Calculations on Au2 Cu3 (I4/mmm, No. 139) with OFR2 yield a volume of the unit cell (Z = 2) of 137.0 Å³.
Calculations on Mg3Zn2In (P4/mmm) with PET-OMat-S (machine-learned potential) yield a volume of the unit cell of 119.3 Å³, a number of atoms in the cell of 6 and a volume per atom of 19.88 Å³.
Calculations on Br6 Ge2 Ra1 (R3, No. 146) with r²SCAN+rVV10 yield a volume of the unit cell (hexagonal axes) of 976.6 Å³, a number of formula units Z of 3 and a volume per atom of 36.17 Å³.
Calculations on Lu1 Pd1 Sn2 (P4/nmm, No. 129) with PET-OMat-S (machine-learned potential) yield a volume of the unit cell (8 atoms) of 180.6 Å³.
With r²SCAN+D3(BJ), we obtain for As2S3 (P21/m) a volume of the unit cell (10 atoms) of 220.4 Å³.
With SG4, we obtain for Bi1 In3 Pt1 (Cm, No. 8) a volume of the unit cell of 259.6 Å³ and a number of atoms in the cell of 10.
Calculations on Pt1 Rh3 (Pm-3m, No. 221) with PBEsol yield a volume of the unit cell of 55.42 Å³, a number of formula units Z of 1 and a volume per atom of 13.86 Å³.
With PBEsol, we obtain for naquite (FeSi) a volume of the unit cell of 85.54 Å³ and a number of atoms in the cell of 8.